| Compound | Symmetry | Theory | Unit cell volume [Å³] | Number of atoms in the cell | Volume per atom [Å³] |
|---|---|---|---|---|---|
| GeSi5C2 | Pmm2 | r2SCAN meta-GGA | 119.0 | 8 | 14.88 |